compound & space group & functional & E_f [eV/atom] \\
\hline
La4Ni3O10 & Cmce, no. 64 & PBE+D3 & -2.42 \\